Crystal  Space group  Method  Result
Na<sub>2</sub>BaSnS<sub>4</sub>  I-42m  DFT (r2SCAN)  volume of the conventional unit cell 425.9 Å³; number of atoms in the cell 16; volume per atom 26.62 Å³
LaRh<sub>3</sub>B  Pm-3m  DFT (PBEsol)  volume of the conventional unit cell 75.35 Å³; number of atoms in the cell 5
Ba<sub>2</sub>PtH<sub>2</sub>  I4/mmm  DFT (r2SCAN)  volume of the conventional unit cell 230.2 Å³; number of atoms in the cell 10; volume per atom 23.02 Å³
NaBaLaBr<sub>6</sub>  P3  DFT (PBEsol)  volume of the conventional unit cell (9 atoms) 265.5 Å³
Ir<sub>3</sub>PdNi<sub>4</sub>  Pmm2  PET-OMat-S (machine-learned potential)  volume of the conventional unit cell (8 atoms) 103.3 Å³
LaRhNiSnSb  P4/nmm  DFT (PBEsol)  volume of the conventional unit cell (10 atoms) 201.2 Å³
In<sub>4</sub>GaTe<sub>3</sub>Se<sub>2</sub>  R3m  DFT (PBEsol)  volume of the conventional unit cell (hexagonal axes) 792.4 Å³; number of formula units Z 3
LaRuNiP<sub>2</sub>  I-4m2  MACE-MPA-0 (machine-learned potential)  volume of the conventional unit cell 170.7 Å³; number of atoms in the cell 10; volume per atom 17.07 Å³
CuCrTiO<sub>4</sub>  Cm  r2SCAN+U  volume of the conventional unit cell (Z = 18) 1372 Å³
ScTaReZn  F-43m  DFT (PBE)  volume of the conventional unit cell (Z = 4) 269.4 Å³
Mg3SeTe2  C222  DFT (r2SCAN)  volume of the conventional unit cell (Z = 2) 331.7 Å³
HfTa<sub>2</sub>N<sub>3</sub>  P2/m  DFT (PBE)  volume of the conventional unit cell (12 atoms) 132.7 Å³
Tl3WF7  R3m  r2SCAN+U  volume of the conventional unit cell (hexagonal axes) 613.1 Å³; number of atoms in the cell 33
V5InBC  Imm2  r2SCAN+D3(BJ)  volume of the conventional unit cell (16 atoms) 195.2 Å³
BaCoN  Pnma  DFT (r2SCAN)  volume of the conventional unit cell 731.2 Å³; number of formula units Z 12
Li<sub>2</sub>TeF<sub>6</sub>  P-31m  DFT (r2SCAN)  volume of the conventional unit cell (Z = 1) 102.6 Å³; volume per atom 11.40 Å³